Simulation summary

| Formula | Space group | Theory | Result |
|---|---|---|---|
| Au2GaNi3 | Cmmm, no. 65 | r²SCAN | volume of the conventional unit cell 159.8 Å³; number of atoms in the cell 12; volume per atom 13.32 Å³ |
| AsTa3 | C2/c, no. 15 | r²SCAN | cell volume (Z = 16) 1096 Å³ |
| Al3F17Sn2 | R-3m, no. 166 | r²SCAN | volume of the unit cell (hexagonal axes) 873.2 Å³; number of formula units Z 3 |
| F7In2K | Cmmm, no. 65 | r²SCAN | volume of the unit cell (20 atoms) 271.6 Å³ |
| MoSe8TaW2 | P3m1, no. 156 | PBE+D3(BJ) | cell volume V 242.3 Å³; number of formula units Z 1 |
| CaCrSi4O10 | P4/ncc | r2SCAN+U | unit cell volume (Z = 4) 827.5 Å³ |
| Bi2BrO4Tb | P4/mmm, no. 123 | r2SCAN+rVV10 | conventional cell volume 137.7 Å³; number of formula units Z 1 |
| B3Cu2Ir4 | Amm2, no. 38 | r²SCAN | cell volume 202.5 Å³; number of atoms in the cell 18 |
| BiLi2Na | Fm-3m, no. 225 | r2SCAN+rVV10 | unit cell volume 331.7 Å³; number of formula units Z 4; volume per atom 20.73 Å³ |
| VSeS | P3m1 | r²SCAN | volume of the unit cell (Z = 1) 60.12 Å³; volume per atom 20.04 Å³ |
| Cl2CsInS | Pnma, no. 62 | r2SCAN+rVV10 | unit cell volume (Z = 4) 615.4 Å³ |
| CdCu2O4Sn | P-3m1, no. 164 | MACE-MPA-0 (machine-learned potential) | volume of the conventional unit cell 119.8 Å³; number of formula units Z 1 |
| AlBeTh | P-6m2, no. 187 | r²SCAN | unit cell volume 63.00 Å³; number of atoms in the cell 3; volume per atom 21.00 Å³ |
| rock-salt InN | Fm-3m | SevenNet-0 (machine-learned potential) | unit-cell volume 104.5 Å³; number of formula units Z 4 |
| ClLi6O5P | F-43m, no. 216 | SevenNet-l3i5 (machine-learned potential) | unit cell volume (52 atoms) 580.3 Å³ |
| cinnabar (mercury sulfide) | P3_221, no. 154 | GGA-PBEsol | cell volume V (6 atoms) 139.0 Å³ |
| Ga5N6Sc | P-4m2, no. 115 | GGA-PBEsol | unit cell volume (Z = 1) 141.9 Å³ |
| aluminum antimonide | - | GGA-PBEsol | unit cell volume (Z = 4) 233.1 Å³ |
| chalcopyrite silver indium telluride | - | r2SCAN+rVV10 | conventional cell volume (16 atoms) 535.1 Å³ |
| CHfNTi | R3m, no. 160 | SCAN | cell volume (hexagonal axes) 130.2 Å³; number of formula units Z 3; volume per atom 10.85 Å³ |
| alpha-sodium aluminate | - | PET-OMat-S (machine-learned potential) | cell volume (hexagonal axes, 12 atoms) 117.2 Å³; volume per atom 9.764 Å³ |
| pyrite-type zinc disulfide | - | MS2 | cell volume V (Z = 4) 208.1 Å³; volume per atom 17.34 Å³ |
| As2K4Zn | R-3m, no. 166 | GGA-PBEsol | unit cell volume (hexagonal axes, Z = 3) 738.9 Å³ |
| ZrN | P63/mmc | DFT-LDA | unit-cell volume 48.34 Å³; number of formula units Z 2; volume per atom 12.09 Å³ |
| Mg3SiTe | P4/nmm, no. 129 | r²SCAN | cell volume (10 atoms) 263.1 Å³ |
| GePd7 | Fm-3m, no. 225 | r²SCAN | volume of the unit cell (Z = 4) 474.6 Å³ |
| In2SSe | Pmn2_1, no. 31 | r2SCAN+D3(BJ) | unit cell volume 449.3 Å³; number of formula units Z 4 |
| IrRuSi | Pnma, no. 62 | r²SCAN | unit cell volume (12 atoms) 158.8 Å³; volume per atom 13.23 Å³ |
| PdZnZr4 | Cmmm, no. 65 | GGA-PBEsol | cell volume V 235.3 Å³; number of atoms in the cell 12 |
| NaLiCa2SbP | Pm | PET-MAD-S 1.6 (machine-learned potential) | volume of the unit cell (12 atoms) 332.6 Å³ |
| LaScGa2 | Cmmm | r²SCAN | conventional cell volume (Z = 2) 179.6 Å³; volume per atom 22.44 Å³ |
| Ag2AuMg4 | R-3m, no. 166 | GGA-PBEsol | unit cell volume (hexagonal axes) 404.7 Å³; number of formula units Z 3 |